DFT results

With r2SCAN, we obtain for orthorhombic La2ZnAl (space group Pmm2) an imaginary part of the dielectric constant due to interband transitions at 0.5 eV of 57, an imaginary part of the dielectric constant due to interband transitions at 0.75 eV of 38, an imaginary part of the dielectric constant due to interband transitions at 1 eV of 37, an imaginary part of the dielectric constant due to interband transitions at 1.25 eV of 42, an imaginary part of the dielectric constant due to interband transitions at 1.5 eV of 37 and an imaginary part of the dielectric constant due to interband transitions at 2 eV of 24.